{"compound": "triclinic Ge7Si9", "space_group": "#1", "method": "r²SCAN", "electron mass (along a) [m_e]": 0.23, "electron mass (along b) [m_e]": 0.27, "electron mass (along c) [m_e]": 0.64}
{"compound": "monoclinic CuCm4O7", "space_group": "#12", "method": "r²SCAN", "electron mass (along b) [m_e]": 0.79, "electron mass (at 11° from a) [m_e]": 24}
{"compound": "triclinic AuCl7Te", "space_group": "#2", "method": "r2SCAN+rVV10", "electron mass (along a) [m_e]": 0.59, "electron mass (along [01−1]) [m_e]": 4.0}
{"compound": "triclinic Hf3O12Sc4", "space_group": "#1", "method": "r²SCAN", "electron mass (at 18° from a) [m_e]": 2.7, "electron mass (at 17° from the normal to the ac plane) [m_e]": 4.4, "electron mass (at 5° from c) [m_e]": 16}
{"compound": "rhombohedral BaIrF6 (barium hexafluoroiridate(IV))", "space_group": "#166", "method": "r²SCAN", "electron mass (along c) [m_e]": 26}
{"compound": "monoclinic InSe3Y", "space_group": "#11", "method": "r2SCAN+rVV10", "electron mass (along b) [m_e]": 0.37, "electron mass (at 2° from a) [m_e]": 0.42, "electron mass (at 2° from the normal to the ab plane) [m_e]": 2.8}
{"compound": "tetragonal CaClCuO3Sm", "space_group": "#129", "method": "r²SCAN", "electron mass (in the ab plane) [m_e]": 0.70}
{"compound": "HgGaCl3", "space_group": "P21", "method": "r2SCAN+rVV10", "electron mass (at 10° from a) [m_e]": 0.56, "electron mass (along b) [m_e]": 0.73, "electron mass (at 10° from the normal to the ab plane) [m_e]": 1.2}